Computed values

According to DFT-r2SCAN, CaLaO2 (Fd-3m, cubic) has a magnetic moment of 0.00 μB/formula unit. According to DFT-r2SCAN, SrPb5Cu2S7 (P1, triclinic) has a net magnetic moment of 0.00 μB per formula unit. According to DFT-r2SCAN, TiFe5Si2 (P4/mmm, tetragonal) (remark: the magnetic order is undecided) has a magnetic moment of 4.06 μB/formula unit. According to DFT-PBEsol, Fe2Pt5Ni3 (P4/mmm, tetragonal) (remark: another spin order may be lower) has a total magnetization of 9.42 μB per formula unit. According to r²SCAN+rVV10, SrZrGeO5 (C2/c, monoclinic) has a magnetic moment of 0.00 μB per formula unit. According to DFT-HSE06, RaGe2O5 (Cmce, orthorhombic) has a magnetic moment of 0.00 μB/formula unit. At the DFT-r2SCAN level, strontium diazenide (I4/mmm, tetragonal) shows a magnetic moment of 0.00 μB per formula unit. At the DFT-r2SCAN level, ScMgAl6 (Fm-3m, cubic) shows a total magnetic moment of 0.00 μB/formula unit. At the r²SCAN+rVV10 level, Nb2S3Cl4 (P1, triclinic) shows a total magnetic moment of 0.00 μB/formula unit. According to DFT-r2SCAN, calcium-ferrite-type CaGa2O4 (Pnma) has a net moment of 0.00 μB/formula unit. At the r²SCAN+U level, Na4Co3O8 (P1) (remark: the magnetic order is undecided) shows a net moment of 3.0 μB/formula unit. According to TM, Sr3Mn2FeO9 (P3m1) (remark: doubtful; another spin order may be lower) has a net magnetic moment of 4.00 μB/formula unit. At the DFT-PBE level, CaNiIn4 (Cmcm, orthorhombic) shows a net magnetic moment of 0.00 μB/formula unit. According to r²SCAN+rVV10, SrSnBrF3 (P4/nmm, tetragonal) has a net magnetic moment of 0.00 μB/formula unit. According to r²SCAN+rVV10, YSI (Pmmn, orthorhombic) has a magnetic moment per formula unit of 0.00 μB. At the DFT-r2SCAN level, Ba2LuCu3O7 (Pmmm, orthorhombic) shows a magnetic moment of 0.00 μB/formula unit. At the DFT-r2SCAN level, FePt2Ni (P4/mmm, tetragonal) (remark: not the ground state) shows a magnetic moment of 5.17 μB/formula unit. According to DFT-r2SCAN, V3MnIr4 (Cmmm, orthorhombic) has a net moment of 0.50 μB/formula unit. At the r²SCAN+rVV10 level, trirutile zinc tantalate shows a magnetic moment of 0.00 μB per formula unit. According to DFT-r2SCAN, Zr33PdAu11C30 (P-3, trigonal) has a magnetic moment of 0.00 μB per formula unit. According to DFT-r2SCAN, Ru4Si3 (Pnma) has a magnetic moment of 0.00 μB per formula unit. According to DFT-r2SCAN, ScCoAl (Cmcm, orthorhombic) has a net moment per formula unit of 0.00 μB. According to r²SCAN+rVV10, polonium diiodide (C2/m, monoclinic) has a magnetic moment per formula unit of 0.00 μB. At the DFT-r2SCAN level, Zn8Ga (P-31m) shows a magnetic moment per formula unit of 0.00 μB.